{"formula": "monoclinic Ag2GeHgS3Te", "sg": "Cm, #8", "xc": "r2SCAN+rVV10", "G [GPa]": 14.8, "Young's modulus E [GPa]": 40.4, "Poisson's ratio σ": 0.36, "calculated density [g cm⁻³]": 6.06, "bulk modulus [GPa]": 48.4, "universal anisotropic index": 1.1}
{"formula": "Y4AuSeS2", "sg": "P2/m", "xc": "r2SCAN", "G [GPa]": 39.9, "Young's modulus E [GPa]": 103, "Poisson's ratio σ": 0.29, "calculated density [g cm⁻³]": 6.26, "bulk modulus [GPa]": 81.7, "universal anisotropic index": 1.4}
{"formula": "monoclinic AsGeLa4S2", "sg": "P2/m, #10", "xc": "r2SCAN+rVV10", "G [GPa]": 43.1, "Young's modulus E [GPa]": 108, "Poisson's ratio σ": 0.25, "calculated density [g cm⁻³]": 5.73, "bulk modulus [GPa]": 73.0, "universal anisotropic index": 1.0}
{"formula": "tetragonal Cu2O3Sr", "sg": "I41/amd, #141", "xc": "r2SCAN+U", "G [GPa]": 27, "Young's modulus E [GPa]": 74}
{"formula": "Cu2P2O7", "sg": "C2/c", "xc": "r2SCAN+rVV10", "G [GPa]": 40, "Young's modulus E [GPa]": 102}
{"formula": "tetragonal Ni2ScSi2", "sg": "I4/mmm, #139", "xc": "r2SCAN", "G [GPa]": 67.9, "Young's modulus E [GPa]": 178}
{"formula": "tetragonal N2O5Zr4", "sg": "I4cm, #108", "xc": "r2SCAN", "G [GPa]": 115, "Young's modulus E [GPa]": 296, "Poisson's ratio σ": 0.28, "calculated density [g cm⁻³]": 5.97, "bulk modulus [GPa]": 228, "universal anisotropic index": 0.30}
{"formula": "GeO", "sg": "P212121", "xc": "r2SCAN", "G [GPa]": 19.0, "Young's modulus E [GPa]": 47.2, "Poisson's ratio σ": 0.24, "calculated density [g cm⁻³]": 4.77, "bulk modulus [GPa]": 27.5, "universal anisotropic index": 1.8}
{"formula": "orthorhombic CaCd2Zn", "sg": "Cmcm, #63", "xc": "r2SCAN", "G [GPa]": 19, "Young's modulus E [GPa]": 51}
{"formula": "La5Mg4In", "sg": "P4/mmm", "xc": "r2SCAN", "G [GPa]": 19.3, "Young's modulus E [GPa]": 49.0, "Poisson's ratio σ": 0.27, "calculated density [g cm⁻³]": 4.78, "bulk modulus [GPa]": 35.2, "universal anisotropic index": 3.8}
{"formula": "orthorhombic In6MgSc5", "sg": "Immm, #71", "xc": "r2SCAN", "G [GPa]": 41.4, "Young's modulus E [GPa]": 104, "Poisson's ratio σ": 0.25, "calculated density [g cm⁻³]": 5.85, "bulk modulus [GPa]": 69.2, "universal anisotropic index": 0.32}
{"formula": "monoclinic InO6RhSr2", "sg": "P21/c, #14", "xc": "r2SCAN", "G [GPa]": 63.5, "Young's modulus E [GPa]": 167, "Poisson's ratio σ": 0.32, "calculated density [g cm⁻³]": 6.23, "bulk modulus [GPa]": 152, "universal anisotropic index": 0.13}
{"formula": "monoclinic N4Ti3V2", "sg": "C2/m, #12", "xc": "r2SCAN", "G [GPa]": 164, "Young's modulus E [GPa]": 406, "Poisson's ratio σ": 0.24, "calculated density [g cm⁻³]": 5.58, "bulk modulus [GPa]": 256, "universal anisotropic index": 0.32}
{"formula": "SrCaTi2Ge2O10", "sg": "P21", "xc": "r2SCAN", "G [GPa]": 49.3, "Young's modulus E [GPa]": 130, "Poisson's ratio σ": 0.31, "calculated density [g cm⁻³]": 4.41, "bulk modulus [GPa]": 109, "universal anisotropic index": 4.1}
{"formula": "orthorhombic F6OSn4", "sg": "P212121, #19", "xc": "r2SCAN", "G [GPa]": 9.9, "Young's modulus E [GPa]": 23.8, "Poisson's ratio σ": 0.20, "calculated density [g cm⁻³]": 4.67, "bulk modulus [GPa]": 13.0, "universal anisotropic index": 0.65}
{"formula": "Mo2CrIr5", "sg": "Amm2", "xc": "r2SCAN", "G [GPa]": 185, "Young's modulus E [GPa]": 464, "Poisson's ratio σ": 0.26, "calculated density [g cm⁻³]": 17.6, "bulk modulus [GPa]": 317, "universal anisotropic index": 0.07}